Computed values

TaMo₇Ge₄Si₁₂ (space group P4/mmm) by r²SCAN → magnetic moment per formula unit 0.00 μB
Cs₂MnF₅ (space group P4/mmm) by r²SCAN → net moment per formula unit 0.00 μB
La₅Y₇ (space group C2/m) by r²SCAN → M_tot per f.u. 0.00 Bohr magnetons
VNi₄Pt₄ (space group P1) by r²SCAN → M_tot per f.u. 2.47 Bohr magnetons
LiFe₆Ge₄ (space group R3̄m) by LAK (remark: other calculations of this phase find no net moment) → net magnetic moment 14.48 μB per formula unit
Ba₂ZrMnO₆ (space group Fm3̄m) by vdW-DF (remark: not the ground state) → M_tot per f.u. 3.0 Bohr magnetons
MgZnGa₂Al₂Te₂Se₆ (space group C2) by r2SCAN+rVV10 → magnetic moment per formula unit 0.00 μB
anti-CdI2-type dititanium monoxide by r2SCAN+D4 → total magnetic moment per formula unit 0.00 μB